1. Pt3Sb [Cmmm]: r2SCAN unit cell volume 135.8 Å³, number of atoms in the cell 8
2. BaLa3P3S [P-6m2]: PBE volume of the unit cell (8 atoms) 268.6 Å³
3. NaRuO3 [R-3c]: HSE06 cell volume V (hexagonal axes, 30 atoms) 319.8 Å³
4. ordered Mg0.5Zn0.5Ir [C2/m]: r2SCAN unit cell volume 115.8 Å³, number of atoms in the cell 8